Task: estimate the DFT (r2SCAN) result for the copper manganese chromium sulfide Cu2MnCr3S8 (Pmna).
Answer: states at the Fermi level 0.33 per eV per atom

Q: What does r²SCAN+U give for BaYNiO4 (I4mm)?
A: The states at the Fermi level is 0.15 per eV per atom.

Q: What does DFT (r2SCAN) give for ZrIrSi2 (Cmcm)?
A: The states at the Fermi level is 0.56 per eV per atom.

Q: What does r²SCAN+rVV10 give for the rubidium copper scandium selenide RbCuScSe3 (Cmcm)?
A: The states at the Fermi level is 0.60 per eV per atom.

Task: estimate the DFT (r2SCAN) result for TiMo2AlC2 (P63/mmc).
Answer: states at the Fermi level 0.48 per eV per atom

Q: What does DFT (r2SCAN) give for the Ca-Mg compound CaMg5 (Cmmm)?
A: The states at the Fermi level is 0.54 per eV per atom.

Q: What does DFT (r2SCAN) give for vanadium digermanide (VGe2) (I4/mmm)?
A: The states at the Fermi level is 0.40 per eV per atom.

Task: estimate the DFT (r2SCAN) result for the Sr-Pt-Ga compound SrPt6Ga4 (P-6m2).
Answer: states at the Fermi level 0.35 per eV per atom

Task: estimate the DFT (r2SCAN) result for the barium palladium indium arsenide Ba2Pd4InAs3 (P-4m2).
Answer: states at the Fermi level 0.60 per eV per atom

Task: estimate the DFT (r2SCAN) result for the La-Pd-Ga compound La3Pd7Ga4 (C2/m).
Answer: states at the Fermi level 0.47 per eV per atom

Q: What does DFT (r2SCAN) give for the Ca-Al-Sn compound Ca2Al3Sn (R-3m)?
A: The states at the Fermi level is 0.39 per eV per atom.

Task: estimate the DFT (r2SCAN) result for the Mg-Mn-Pd compound Mg3MnPd4 (P4/mmm).
Answer: states at the Fermi level 0.27 per eV per atom